First-principles data

crystal & symmetry & method & result \\
\hline
Pt5Ir2Ni8Hf5 & P4/mmm & DFT (r2SCAN) & unit cell volume (Z = 1) 284.2 Å³ \\
Ta3Nb4Mn & P4/mmm & DFT (r2SCAN) & unit cell volume 139.4 Å³; number of formula units Z 1 \\
PtPdS2 & P-3m1 & DFT (r2SCAN) & unit cell volume (4 atoms) 66.21 Å³ \\
Nb2O3BrCl3 & Pna21 & DFT (r2SCAN) & unit cell volume 889.9 Å³; number of atoms in the cell 36; volume per atom 24.72 Å³ \\
InTe & Fm-3m & r2SCAN-L & unit cell volume (8 atoms) 245.4 Å³ \\
MnMgF5 & C2/c & r2SCAN+U & unit cell volume 339.9 Å³; number of formula units Z 4 \\
Zn4CsN2As & P4/mmm & DFT (r2SCAN) & unit cell volume (8 atoms) 140.2 Å³ \\
Al2C3N6 & R-3c & HSEsol & unit cell volume (hexagonal axes, Z = 6) 691.0 Å³ \\
FeCaTeO6 & C2 & r2SCAN+U & unit cell volume (Z = 2) 227.9 Å³ \\
Sn4AsSbBr2 & P2/m & PET-OMat-S (machine-learned potential) & unit cell volume 247.2 Å³; number of atoms in the cell 8 \\
Rh2TcMo & I-4m2 & DFT (r2SCAN) & unit cell volume 113.8 Å³; number of atoms in the cell 8 \\
Ba3SSe2 & P-3m1 & DFT-PBEsol & unit cell volume (6 atoms) 203.7 Å³ \\
MgCa2S3 & P-3m1 & DFT (LDA) & unit cell volume (Z = 1) 119.5 Å³ \\
B2 MnZn & Pm-3m & hybrid DFT (HSE06) & unit cell volume 31.16 Å³; number of atoms in the cell 2 \\
ordered Pb4Mg0.25Zn0.75TiNb2O12 & Cm & DFT (r2SCAN) & unit cell volume 2162 Å³; number of atoms in the cell 160 \\
Co2Na2O5 & Ccc2 & DFT (r2SCAN) & unit cell volume 573.1 Å³; number of formula units Z 4 \\